First-principles data

LaTiSbO6 (P312), electrons by r2SCAN + SOC => S at carrier concentration 1e+18 cm⁻³ and T = 900 K -681 μV/K, S at carrier concentration 1e+19 cm⁻³ and T = 900 K -483 μV/K, S at carrier concentration 1e+20 cm⁻³ and T = 900 K -288 μV/K, S at carrier concentration 1e+21 cm⁻³ and T = 900 K -111 μV/K
intermetallic BaRhIrSn2 (I-4m2), under biaxial strain of +1.2% in the (100) plane by LDA => computed band gap Eg 0.0 eV